* KCsSe$_2$ (space group Pmc2$_1$, No. 26), wavelength: 450: HSE06 with independent particles, at long wavelengths static refractive index (HSE06, independent-particle approximation) 2.07, Δn(ω→0) (IPA on HSE06 bands) 0.270
* BaMn2Bi2 (space group I4/mmm): MACE-MPA-0 (machine-learned potential) frequency of the lowest Γ-point optical mode (negative values denote imaginary frequencies) 39.17 cm-1
* In$_2$Rh$_3$S$_2$ shandite, neutral In vacancy defect, 3b site (0, 0, 0.5), under In-rich conditions: DFT (r2SCAN) defect formation enthalpy ΔH$_f$ 2.74 eV
* Zn$_2$CuSbSe$_4$ (space group I$\bar{4}$2m, No. 121): r2SCAN+rVV10 m$_e$* (∥ ab) 0.48 m_e, c-axis electron effective mass 5.0 m_e
* CaIn(BO3)2 (space group R-3): DFT (r2SCAN) E$_{form}$ -2.42 eV per atom
* MnVF5 (space group C2/c): r2SCAN+U maximum phonon wavenumber 695 cm-1, highest LO phonon frequency at Γ 695 cm-1, DOS-weighted average phonon frequency ω$_{av}$ 277 cm-1, Debye temperature from the mean phonon frequency 532 K, largest phonon band gap 0 cm-1, zero-point vibrational energy 51.5 meV/atom
* α-quartz SiO$_2$, B$_{\mathrm{i}}$ diffusion, charge state +3: RPA+ on r2SCAN's orbitals (remark: this method missed its lab check) diffusion barrier along [0 0 1] 0.72 eV
* ZrRbCsTe$_3$ (space group Pbcm, No. 57): DFT (r2SCAN) calculated lowest direct bandgap 1.05 eV
* InK$_2$Te$_2$ (space group Cmc2$_1$, No. 36): r2SCAN+rVV10 R(450 nm) 25 %, R(550 nm) 22 %, R(633 nm) 22 %, R(650 nm) 22 %
* GaBiTl$_2$O$_4$ (space group Pmn2$_1$, No. 31): r2SCAN+rVV10 shifted to the HSE06 gap calculated energy difference ΔE (absorption onset minus band gap) 0.56 eV, optical absorption edge at 10 μm⁻¹ (direct transitions only) 3.16 eV, α$_{direct}$ at λ = 589 nm 0.00 per μm, theoretical maximum power conversion efficiency of a 0.5 μm thick solar cell from direct absorption 7.4 %
* SrBaH$_2$Se (space group Cmcm, No. 63): DFT (r2SCAN) energy above the hull (EAH) 39 meV/atom, crystal binding energy relative to isolated atoms 3.52 eV per atom, crystallographic density D$_x$ 4.27 g/cc
* Cu$_2$ThSr$_2$S$_5$ (space group C2/m, No. 12): DFT (PBEsol) E$_{form}$ -1.59 eV per atom
* matlockite-type SrClF: DFT (r2SCAN) E$_{form}$ -3.61 eV per atom
* α-tetragonal B: DFT (r2SCAN) ρ × λ (worst axis) 25.8 ×10⁻¹⁶ Ω m²
* MgZnSi2P4 (space group I-4): hybrid DFT (HSE06) calculated lowest direct bandgap 2.01 eV, calculated SOC-corrected band gap 2.00 eV
* Co$_2$NiGe$_2$ (space group P4/mbm, No. 127): DFT (PBEsol) volume 11.9 Å³ per atom
* VHfCa$_2$O$_6$ (space group C2/m, No. 12): r2SCAN+U abs(m$_{spin}$) on V (SOC) 0.78 Bohr magnetons
* Ni$_5$S$_8$ (space group F$\bar{4}$3m, No. 216): r2SCAN+rVV10 shear modulus G 39 GPa, modulus of elasticity 102 GPa
* V3MnFe2 (space group P4/mmm): DFT (r2SCAN) crystallographic density D$_x$ 6.73 g/cc, E$_{hull}$ (compound itself excluded from the hull) 29 meV/atom, crystal binding energy relative to isolated atoms 4.55 eV per atom, density of states at the Fermi level 0.46 per eV per atom
* non-crystalline hafnium silicon tantalum oxide (Si/(Hf+Si+Ta) = 0.36, Ta/(Hf+Si+Ta) = 0.09): r2SCAN+rVV10 (remark: a learned potential made the glass) κ$_{min}$ (Cahill-Pohl, 300 K) 0.82 W/mK, high-T Cahill-Watson-Pohl minimum thermal conductivity 0.88 W/mK, longitudinal wave velocity 4.26 km s⁻¹, S-wave velocity 2.37 km s⁻¹
* Cu$_2$SmO$_4$ (space group C2/c, No. 15): DFT (r2SCAN) m$_h$* along b 3.6 m_e, hole effective mass m$_h$* at 16° from [100] 6.4 m_e, hole effective mass at 16° from the normal to the ab plane 12 m_e
* film of P6$_3$/mmc Ti (0001) on Pn$\bar{3}$m Cu$_2$O (111): r2SCAN+rVV10 (remark: this method failed a lab check: work of separation) work of separation W$_{sep}$ 5.60 J/m2
* BaSnSi3O9 (space group P-6c2): DFT (r2SCAN) magnetic moment 0.00 μB/atom
* CuNi$_2$W (space group P4/mmm, No. 123): DFT (r2SCAN) DOS at E$_F$ with SOC 0.52 per eV per atom, cohesive energy per atom with spin-orbit coupling (SOC) 5.10 eV per atom
* AgNiO2 (space group C2/m), (100) surface, 10.4 Å film: hybrid DFT (HSE06) calculated bandgap 1.14 eV
* CaPt2SnSb (space group P21/m): DFT (r2SCAN) DOS at E$_F$ 0.39 per eV per atom
* KZn2Cl5 (space group P21/m): r2SCAN+rVV10 volume 29.1 Å³ per atom
* Zn$_4$Mg$_3$Se$_7$ (space group R3, No. 146): hybrid DFT (HSE06) calculated min. direct gap 2.859 eV
* WSrBa$_2$O$_6$ (space group R$\bar{3}$, No. 148), N-for-O substitution, under the most favorable growth conditions for the defect: r2SCAN with HSE06 band edges midgap formation energy 1.78 eV
* Rh$_2$MgCa$_2$ (space group Immm, No. 71): DFT (PBEsol) DOS within ~0.2 eV of E$_F$ 0.519 states/eV per atom, polycrystalline shear modulus in the Voigt-Reuss-Hill approximation 29.97 GPa, Young's modulus (Voigt–Reuss–Hill average) 78.57 GPa, Poisson's ratio (Voigt–Reuss–Hill average) 0.311, longitudinal wave speed c$_L$ in a polycrystal 4.695 km s⁻¹, transverse acoustic velocity v$_T$ in polycrystalline form 2.460 km s⁻¹
* MoTeSe (space group P$\bar{3}$m1, No. 164): r2SCAN+rVV10 κ$_L$ along a at 300 K (BTE, r2SCAN) 31.75 W/mK, lattice thermal conductivity along the b axis at 300 K (BTE, r2SCAN) 31.75 W/mK, κ$_L$ along c at 300 K (r2SCAN-BTE) 2.00 W/mK, MFP below which phonons contribute 50% of κ$_{lat}$ at 300 K (r²SCAN, BTE) 109.3 nm, isotope-pure κ$_{ph}$ at T = 300 K, averaged over directions (BTE, r2SCAN) 23.49 W/mK, four-phonon scattering rate of heat-carrying phonons normalized to their total rate at 300 K (Boltzmann equation, r2SCAN functional) 2.4 %
* Zn$_2$LaGe (space group P4/mmm, No. 123): DFT (r2SCAN) (remark: metallic, and in good metals electrons carry most of the heat) B/G 1.58, longitudinal wave velocity 4.19 km s⁻¹, transverse speed of sound 2.46 km s⁻¹, average acoustic velocity 2.72 km s⁻¹, T$_D$ 291 K, theoretical minimum κ$_L$ 0.65 W/mK